DFT results

- Zn3Cu3Ni5 in P1: r2SCAN E_hull 58 meV/atom, atomization energy per atom 3.66 eV per atom, N(EF) 0.56 per eV per atom, γ_band 14.5 mJ/(mol K²), density 9.05 g cm⁻³
- BeCo in Pm-3m: r2SCAN E_hull 4 meV/atom, atomization energy per atom 4.44 eV per atom, N(EF) 0.85 per eV per atom, γ_band 4.00 mJ/(mol K²), density 6.62 g cm⁻³; vs measured: density = 6.307 g/cm³ (X-ray density)
- PdCo2Ti3 in P4/mmm: r2SCAN E_hull 32 meV/atom, atomization energy per atom 5.03 eV per atom, N(EF) 0.71 per eV per atom, γ_band 10.14 mJ/(mol K²), density 7.24 g cm⁻³
- Al3Zn2Ag2 in P21/c: r2SCAN E_hull 105 meV/atom, atomization energy per atom 2.71 eV per atom, N(EF) 0.30 per eV per atom, γ_band 4.97 mJ/(mol K²), density 6.04 g cm⁻³